First-principles data

With WC, we obtain for B4NPAs2 (P-4m2) a unit-cell volume of 89.63 Å³ and a number of formula units Z of 1. Calculations on MgNiSc4O8 (F-43m) with PBEsol yield a unit-cell volume (Z = 4) of 658.6 Å³. With HSE06, we obtain for MgZn2N2 (P-3m1) a cell volume V of 54.60 Å³, a number of atoms in the cell of 5 and a volume per atom of 10.92 Å³. Calculations on low quartz (SiO2) with CHGNet 0.3.0 (machine-learned potential) yield a cell volume of 124.4 Å³ and a number of atoms in the cell of 9. With r2SCAN, we obtain for MgCu6Zn5 (P-3m1) a cell volume of 153.5 Å³, a number of formula units Z of 1 and a volume per atom of 12.79 Å³. Calculations on InGa3BP5 (R3m) with GFN1-xTB (tight binding) yield a cell volume (hexagonal axes) of 629.3 Å³ and a number of formula units Z of 3. Calculations on AuCd2InSe4 (Cm) with BEEF-vdW yield a cell volume of 483.8 Å³ and a number of formula units Z of 2. Calculations on In5NP2As2 (R3m) with GFN1-xTB (tight binding) yield a unit cell volume (hexagonal axes) of 751.3 Å³ and a number of atoms in the cell of 30. Calculations on Ba8MgZn7As8F8 (I-4m2) with r²SCANh yield a unit cell volume of 1384 Å³ and a number of atoms in the cell of 64. Calculations on γ-GaSe (R3m) with optB88-vdW yield a unit cell volume (hexagonal axes, 12 atoms) of 311.6 Å³. With r²SCAN+D3(BJ), we obtain for HfTiGe2C4 (P3m1) a unit cell volume of 105.4 Å³ and a number of formula units Z of 1. With r2SCAN, we obtain for Ba2Nb5O9 (P4/mmm) a conventional cell volume (16 atoms) of 213.9 Å³ and a volume per atom of 13.37 Å³. Calculations on Ba2CaHg2 (I4/mmm) with r2SCAN yield a cell volume V (10 atoms) of 374.3 Å³. Calculations on AcCl3 (P6_3/m) with r2SCAN yield a volume of the unit cell (Z = 2) of 235.1 Å³ and a volume per atom of 29.39 Å³. Calculations on Ca6Ni2Bi (Immm) with r2SCAN yield a volume of the conventional unit cell of 1034 Å³ and a number of formula units Z of 4. Calculations on YbY2RhPd2Pb3 (Amm2) with r2SCAN yield a cell volume of 401.2 Å³, a number of formula units Z of 2 and a volume per atom of 22.29 Å³. Calculations on Rb3RhH6 (Fm-3m) with HSE06 yield a conventional cell volume (Z = 4) of 664.1 Å³. With LDA, we obtain for LiNbO3 (C2/m) a unit cell volume of 227.4 Å³, a number of atoms in the cell of 20 and a volume per atom of 11.37 Å³. Calculations on V9CoB6 (I4/m) with PBE yield a unit cell volume of 322.6 Å³ and a number of formula units Z of 2. Calculations on cubic perovskite BaSnO3 with PET-OMAD-S (machine-learned potential) yield a volume of the conventional unit cell of 70.23 Å³ and a number of atoms in the cell of 5. Calculations on SiH (R-3m) with HSE06+D3 yield a volume of the conventional unit cell (hexagonal axes, Z = 6) of 201.4 Å³. Calculations on K2PuBr2Cl4 (C2/m) with r²SCAN+rVV10 yield a conventional cell volume (18 atoms) of 555.5 Å³ and a volume per atom of 30.86 Å³. With PBE, we obtain for LiAgGa2 (Fm-3m) a conventional cell volume (16 atoms) of 268.1 Å³. Calculations on Nb4W5Mo (P4/mmm) with PBEsol yield a unit cell volume (10 atoms) of 162.8 Å³.